Calculated properties

Crystal; Space group; System; Method; Result
GaGe2P; No. 122; -; DFT (r2SCAN); calculated minimum direct energy gap 0.883 eV
F2Ra2Se; No. 139; -; hybrid DFT (HSE06); calculated minimum direct energy gap 3.646 eV
Cs2F2I4Ti; No. 12; lattice fixed to that of Cs2TiF2Br4; HSEsol; "calculated minimum direct energy gap 1.418 eV; median of the optical transition energies 6.840 eV"
ordered Cs2PtSTe0.5Se0.5; No. 8; at p = 4 GPa; DD-PBE0; calculated minimum direct energy gap 2.438 eV
ordered Sc0.25In0.25Al0.5N; No. 115; (001) biaxial strain, ε = +2.4%; mTASK; calculated minimum direct energy gap 3.267 eV
BaN8OSi6; No. 44; at p = 6 GPa; AM05; calculated minimum direct energy gap 4.427 eV
CdN2Si; No. 122; at p = 4 GPa; BLYP+D3(BJ); calculated minimum direct energy gap 2.543 eV
Na4LiI5; Immm; -; DFT (PBEsol); calculated minimum direct energy gap 3.644 eV
SnGe3Si6; I-4m2; -3% uniaxial strain along [110]; PBE0; "calculated minimum direct energy gap 1.429 eV; strain energy 7.046 meV per atom; σ_uniaxial (tensile > 0) -3.319 GPa"
AlAsB2P2; No. 44; (100) biaxial strain, ε = +1%; hybrid DFT (HSE06); "calculated minimum direct energy gap 0.954 eV; strain energy 3.003 meV per atom; average in-plane normal stress (+ tensile, − compressive) 3.139 GPa"
CCuNO; No. 8; +1.2% axial strain in the [010] direction; hybrid DFT (HSE06); calculated minimum direct energy gap 4.325 eV
ordered In0.5Al0.5As; No. 156; -; GW (G0W0@r²SCAN); calculated minimum direct energy gap 1.536 eV